Simulation summary

r2SCAN predicts that ZnCa2N in Cmcm has a quadrupole coupling size (N) of 0.493 MHz and a highest NQR line (N) of 0.492 MHz.

r2SCAN+rVV10 predicts that RbLiN2H4 in Pnma has a quadrupole coupling size (Li) of 0.083 MHz and a highest NQR line (Li) of 0.042 MHz.

r2SCAN predicts that Ru4HoB4 in I4_1/acd has a quadrupole coupling size (B) of 0.420 MHz and a highest NQR line (B) of 0.232 MHz.

r2SCAN+rVV10 gives Cu2Ba2SbP in P-6m2 a quadrupole coupling size (Sb) of 52.7 MHz, a highest NQR line (Sb) of 15.8 MHz, a field gradient Vzz (P) of -4.87 ×10²¹ V/m² and a field gradient's asymmetry (P) of 0.00.

r2SCAN+U gives PuLaBa2O6 in P2_1/c a quadrupole coupling size (La) of 16.2 MHz and a highest NQR line (La) of 3.24 MHz.

r2SCAN gives Zn11MgCa in C2/m a quadrupole coupling size (Mg) of 2.79 MHz and a highest NQR line (Mg) of 0.792 MHz.

r2SCAN predicts that NiRh3In4 in I4/mmm has a quadrupole coupling size (In) of 42.2 MHz and a highest NQR line (In) of 7.03 MHz.

r2SCAN predicts that MnPd6Ge in P4/mmm has a quadrupole coupling size (Ge) of 3.75 MHz and a highest NQR line (Ge) of 0.625 MHz.

r2SCAN gives TiAlCuS4 in Imma a quadrupole coupling size (Al) of 4.61 MHz, a highest NQR line (Al) of 1.35 MHz, a field gradient Vzz (Ti) of 1.10 ×10²¹ V/m², a field gradient's asymmetry (Ti) of 0.78, a quadrupole coupling size (Ti) of 6.58 MHz and a highest NQR line (Ti) of 1.32 MHz.

r2SCAN+rVV10 predicts that CdGdRbS3 in Cmcm has a quadrupole coupling size (Gd) of 271 MHz, a highest NQR line (Gd) of 146 MHz, a field gradient Vzz (Cd) of -8.75 ×10²¹ V/m² and a field gradient's asymmetry (Cd) of 0.01.

r2SCAN+rVV10 gives PdSr3Ba in Cmc2_1 a quadrupole coupling size (Pd) of 58.1 MHz and a highest NQR line (Pd) of 17.0 MHz.

r2SCAN+rVV10 gives BiK2RbBr6 in R3 a quadrupole coupling size (Bi) of 9.08 MHz and a highest NQR line (Bi) of 1.51 MHz.

r2SCAN+U predicts that MoSrF5 in C2/c has a quadrupole coupling size (Mo) of 4.95 MHz and a highest NQR line (Mo) of 1.31 MHz.

r2SCAN predicts that SnRhNiMn in I-4m2 has a quadrupole coupling size (Ni) of 8.04 MHz, a highest NQR line (Ni) of 4.02 MHz, a field gradient Vzz (Rh) of 0.59 ×10²¹ V/m², a field gradient's asymmetry (Rh) of 0.00, a field gradient Vzz (Sn) of -0.23 ×10²¹ V/m² and a field gradient's asymmetry (Sn) of 0.00.

r2SCAN+U gives LaMoO4 in Cmcm a quadrupole coupling size (Mo) of 6.79 MHz and a highest NQR line (Mo) of 1.83 MHz.

r2SCAN gives HgAsO3 in P-31m a quadrupole coupling size (O) of 7.72 MHz and a highest NQR line (O) of 2.19 MHz.

r2SCAN gives Rb2K2OsO4 in C2/m a quadrupole coupling size (K) of 5.06 MHz, a highest NQR line (K) of 2.72 MHz, a field gradient Vzz (O) of -2.23 ×10²¹ V/m², a quadrupole coupling size (O) of 1.38 MHz and a highest NQR line (O) of 0.407 MHz.

r2SCAN gives ZrSc2La in Pmmm a quadrupole coupling size (Sc) of 7.08 MHz, a highest NQR line (Sc) of 1.50 MHz, a field gradient Vzz (Zr) of 6.55 ×10²¹ V/m², a field gradient's asymmetry (Zr) of 0.90, a quadrupole coupling size (Zr) of 27.9 MHz and a highest NQR line (Zr) of 7.49 MHz.

r2SCAN+rVV10 predicts that Bi2PdBa in Cmmm has a quadrupole coupling size (Pd) of 209 MHz, a highest NQR line (Pd) of 62.3 MHz, a field gradient Vzz (Bi) of 51.3 ×10²¹ V/m², a field gradient's asymmetry (Bi) of 0.78, a quadrupole coupling size (Bi) of 523 MHz and a highest NQR line (Bi) of 82.7 MHz.

r2SCAN predicts that Zn2PtCo in P4/mmm has a quadrupole coupling size (Zn) of 8.11 MHz and a highest NQR line (Zn) of 2.24 MHz.

r2SCAN predicts that AlNi2Zr5 in I4/mmm has a quadrupole coupling size (Al) of 0.638 MHz and a highest NQR line (Al) of 0.191 MHz.

r2SCAN gives Ru2GdP2 in I4/mmm a quadrupole coupling size (Ru) of 5.42 MHz, a highest NQR line (Ru) of 1.63 MHz, a field gradient Vzz (P) of 4.30 ×10²¹ V/m² and a field gradient's asymmetry (P) of 0.00.

r2SCAN gives SnIn2Pd4Ba in R-3m a quadrupole coupling size (In) of 187 MHz, a highest NQR line (In) of 31.2 MHz, a field gradient Vzz (Sn) of 2.08 ×10²¹ V/m² and a field gradient's asymmetry (Sn) of 0.00.

r2SCAN+rVV10 gives Sc2BaSb2O in P4/mmm a quadrupole coupling size (Sc) of 18.9 MHz, a highest NQR line (Sc) of 3.82 MHz, a field gradient Vzz (Sb) of 6.56 ×10²¹ V/m², a field gradient's asymmetry (Sb) of 0.00, a quadrupole coupling size (Sb) of 86.2 MHz and a highest NQR line (Sb) of 25.9 MHz.

r2SCAN+rVV10 gives C22H18CuEr2N2O18 in P-1 a quadrupole coupling size (Cu) of 46.3 MHz and a highest NQR line (Cu) of 24.1 MHz.

r2SCAN predicts that MoTiGe in Pmmn has a quadrupole coupling size (Mo) of 2.14 MHz, a highest NQR line (Mo) of 0.612 MHz, a field gradient Vzz (Ge) of 7.01 ×10²¹ V/m², a field gradient's asymmetry (Ge) of 0.32, a quadrupole coupling size (Ge) of 33.2 MHz and a highest NQR line (Ge) of 5.49 MHz.

r2SCAN+rVV10 predicts that Bi2In5Ca in Pbam has a quadrupole coupling size (Bi) of 294 MHz and a highest NQR line (Bi) of 48.9 MHz.

r2SCAN+U predicts that bandylite (CuBO4H4Cl) has a quadrupole coupling size (Cl) of 2.88 MHz and a highest NQR line (Cl) of 1.44 MHz.

r2SCAN gives Al2Ag3Ca in Cmmm a quadrupole coupling size (Al) of 3.74 MHz and a highest NQR line (Al) of 1.03 MHz.

r2SCAN+U predicts that johannsenite (MnCaSi2O6) has a quadrupole coupling size (Mn) of 11.7 MHz, a highest NQR line (Mn) of 3.50 MHz, a field gradient Vzz (Si) of -4.56 ×10²¹ V/m² and a field gradient's asymmetry (Si) of 0.49.

r2SCAN predicts that AlMg6Ca in Amm2 has a quadrupole coupling size (Al) of 7.56 MHz and a highest NQR line (Al) of 2.19 MHz.

r2SCAN predicts that Sr2CaMoN4 in Pmn21 has a quadrupole coupling size (Ca) of 1.63 MHz, a highest NQR line (Ca) of 0.348 MHz, a field gradient Vzz (Mo) of 8.58 ×10²¹ V/m², a field gradient's asymmetry (Mo) of 0.34, a quadrupole coupling size (Mo) of 4.57 MHz and a highest NQR line (Mo) of 1.34 MHz.